DFT results

In₈IrO₈ (space group No. 225), (331) face, O-terminated, with half a plane of In, O, 2 O, half a plane of In and Ir beneath
functional: r2SCAN meta-GGA
surface energy γ: 0.71 J m⁻²

Ba₂CaSnS₄ (space group No. 10), p-type carriers
functional: r2SCAN with spin–orbit coupling
Seebeck coefficient (1e+18 cm⁻³ doping, 300 K): 492 μV K⁻¹
Seebeck coefficient (1e+19 cm⁻³ doping, 300 K): 303 μV K⁻¹
Seebeck coefficient (1e+20 cm⁻³ doping, 300 K): 165 μV K⁻¹
Seebeck coefficient (1e+21 cm⁻³ doping, 300 K): 85 μV K⁻¹

C₁₆H₁₂Cl₂CoN₈ (space group No. 2)
functional: r2SCAN+rVV10
μ_0M: 0.081 T

BaMg₂P₂O₈ (space group No. 147)
functional: DFT (PBEsol)
remark: doubtful
direction-averaged hole mass m_h (harmonic mean): 6.090 m_e

Cu₆I₅Cl (space group No. 156)
functional: r2SCAN+rVV10
EFG V_zz (Cl): 1.79 ×10²¹ V/m²
Cl-site field-gradient asymmetry parameter: 0.00
abs(C_Q) for Cl: 3.54 MHz
highest ν_NQR(Cl): 1.77 MHz

VCoRhCu (space group F-43m)
functional: r2SCAN meta-GGA
mean Bader effective charge Q_B of V: 1.17 e
mean Bader effective charge Q_B of Co: -0.18 e
mean Bader effective charge Q_B of Rh: -0.91 e
mean Bader effective charge Q_B of Cu: -0.08 e

Au5In2Sb2 (space group P-1)
functional: r2SCAN meta-GGA
Im ε_inter at ħω = 3 eV: 7.8
Im ε_inter at ħω = 5 eV: 3.8

Ba₂PdBi₂ (space group No. 12)
functional: HSE06 hybrid DFT
theoretical band gap E_g: 0.00 eV